| Compound | Symmetry | Method | Share of one kind of magnetic ion in the states at the poorer edge of the gap by DMFT [%] |
|---|---|---|---|
| LiMn4N4 | I4/m | r2SCAN+DMFT at 600 K | 0.00 |